First-principles data

With r2SCAN, we obtain for Co₃Ge (Fm3̄m, #225) an electrons per atom (filled shells, Co 3d) of 7.9, a band centre from the Fermi level (filled shells, Co 3d) of -2.58 eV, an electrons per atom (filled shells, Ge 4s) of 1.4, a band centre from the Fermi level (filled shells, Ge 4s) of -10.28 eV, an electrons per atom (filled shells, Ge 4p) of 3.3 and a band centre from the Fermi level (filled shells, Ge 4p) of -4.95 eV.

With r2SCAN+U+rVV10, we obtain for Rb₂CuMnBr₆ (I4/mmm, #139) an electrons per atom (filled shells, Rb 4p) of 6.0, a band centre from the Fermi level (filled shells, Rb 4p) of -10.19 eV, an electrons per atom (filled shells, Cu 3d) of 9.5, a band centre from the Fermi level (filled shells, Cu 3d) of -2.43 eV, an electrons per atom (filled shells, Mn 3d) of 5.2 and a band centre from the Fermi level (filled shells, Mn 3d) of -4.11 eV.

Calculations on La₄SnBi₂Te (I4̄m2, #119) with r2SCAN+rVV10 yield an electrons per atom (filled shells, La 5d) of 2.0, a band centre from the Fermi level (filled shells, La 5d) of -2.03 eV, an electrons per atom (filled shells, La 4f) of 0.1, a band centre from the Fermi level (filled shells, La 4f) of -1.38 eV, an electrons per atom (filled shells, Sn 5s) of 1.4 and a band centre from the Fermi level (filled shells, Sn 5s) of -6.48 eV.

With r2SCAN, we obtain for Sc2GaF9 (P-3m1) an electrons per atom (filled shells, Sc 3d) of 1.0, a band centre from the valence band top (filled shells, Sc 3d) of -2.07 eV, an electrons per atom (filled shells, Ga 4s) of 0.4, a band centre from the valence band top (filled shells, Ga 4s) of -5.08 eV, an electrons per atom (filled shells, Ga 4p) of 0.5 and a band centre from the valence band top (filled shells, Ga 4p) of -3.02 eV.

Calculations on AcAg₂F₆ (C2/m, #12) with r2SCAN yield an electrons per atom (filled shells, Ag 4d) of 9.6, a band centre from the Fermi level (filled shells, Ag 4d) of -2.25 eV, an electrons per atom (filled shells, Ac 6d) of 0.8, a band centre from the Fermi level (filled shells, Ac 6d) of -4.30 eV, an electrons per atom (filled shells, Ac 5f) of 0.3 and a band centre from the Fermi level (filled shells, Ac 5f) of -3.94 eV.

Calculations on YRh4In6 (I-42m) with r2SCAN yield an electrons per atom (filled shells, Y 4d) of 1.9, a band centre from the Fermi level (filled shells, Y 4d) of -2.15 eV, an electrons per atom (filled shells, Rh 4d) of 8.5, a band centre from the Fermi level (filled shells, Rh 4d) of -2.07 eV, an electrons per atom (filled shells, In 5s) of 1.2 and a band centre from the Fermi level (filled shells, In 5s) of -5.40 eV.

With r2SCAN, we obtain for Hf2Zn2Sn (Cmmm) an electrons per atom (filled shells, Hf 5d) of 3.5, a band centre from the Fermi level (filled shells, Hf 5d) of -2.29 eV, an electrons per atom (filled shells, Zn 3d) of 9.9, a band centre from the Fermi level (filled shells, Zn 3d) of -7.75 eV, an electrons per atom (filled shells, Sn 5s) of 1.3 and a band centre from the Fermi level (filled shells, Sn 5s) of -8.53 eV.

Calculations on Sc₂Pt₉Sb (P4/mmm, #123) with r2SCAN yield an electrons per atom (filled shells, Sb 5p) of 3.0 and a band centre from the Fermi level (filled shells, Sb 5p) of -5.87 eV.